HSE06 hybrid DFT run on Cd₅Se₂Te₃ [I-4m2] finished: calculated electronic band gap = 1.35 eV; vs experiment: CdSe0.4Te0.6 (alloy): band gap = 1.32 eV (minimum of gap versus composition)
evGW0 run on In₂GeS [I-42d] finished: calculated electronic band gap = 0.58 eV